First-principles data

formula	space group	theory	result
orthorhombic sodium titanium chloride Na2TiCl4	Pbam	r2SCAN+U	T_ord (mean field) 30 K; ΘCW -30 K; minimum spin-wave velocity 0.48 km/s
monoclinic platinum iridium oxide Pt2IrO6	C2/m	r²SCAN	T_ord (mean field) 249 K; ΘCW -196 K; bandwidth of the spin-wave dispersion 237 meV; fastest spin-wave speed 110 km/s; minimum spin-wave velocity 0.34 km/s
orthorhombic barium gadolinium iron oxide BaGdFe2O5	Pmma	r²SCAN	T_ord (mean field) 572 K; ΘCW -253 K
tetragonal gallium chromium ruthenium oxide GaCrRuO6	P42nm	r²SCAN	T_ord (mean field) 337 K; ΘCW -199 K; fastest spin-wave speed 24 km/s
orthorhombic BaGdAgSe2S	Cmcm	r2SCAN+rVV10	T_ord (mean field) 2.6 K; ΘCW -3.5 K
triclinic lanthanum manganese osmium oxide La5MnOs3O16	P-1	r²SCAN	T_ord (mean field) 599 K; ΘCW -313 K
Hf2Cr3Fe	C2/m	r²SCAN	T_ord (mean field) 1380 K; ΘCW -1480 K
SrVO3	Cmcm	r2SCAN+U	T_ord (mean field) 92 K; ΘCW 92 K
rhombohedral strontium manganese oxide Sr6Mn5O15	R32	r²SCAN	T_ord (mean field) 518 K; ΘCW -522 K; minimum spin-wave velocity 3.8 km/s
hexagonal lanthanum iron aluminum sulfide La3FeAlS7	P63	r²SCAN	T_ord (mean field) 338 K; ΘCW -341 K; bandwidth of the spin-wave dispersion 45 meV; fastest spin-wave speed 21 km/s
monoclinic lithium copper iridium oxide Li2Cu2IrO6	C2/m	r²SCAN	T_ord (mean field) 538 K; bandwidth of the spin-wave dispersion 266 meV; fastest spin-wave speed 39 km/s; minimum spin-wave velocity 5.8 km/s
cubic nickel iridium sulfide Ni8IrS8	Fm-3m	r²SCAN	T_ord (mean field) 103 K; ΘCW 103 K; bandwidth of the spin-wave dispersion 233 meV
trigonal bismuth zirconium iridium oxide BiZrIrO6	P-31c	r²SCAN	T_ord (mean field) 280 K; ΘCW 280 K; bandwidth of the spin-wave dispersion 105 meV
orthorhombic barium lanthanum cobalt oxide BaLa2CoO5	Immm	r²SCAN	T_ord (mean field) 271 K; ΘCW -266 K; bandwidth of the spin-wave dispersion 49 meV; fastest spin-wave speed 29 km/s; minimum spin-wave velocity 0.78 km/s
scottyite (BaCu2Si2O7)	-	r2SCAN+U	T_ord (mean field) 80 K; ΘCW -83 K; bandwidth of the spin-wave dispersion 42 meV; fastest spin-wave speed 18 km/s; minimum spin-wave velocity 1.2 km/s
monoclinic Ni4AuGa intermetallic	C2/m	r²SCAN	T_ord (mean field) 169 K; ΘCW 163 K; bandwidth of the spin-wave dispersion 415 meV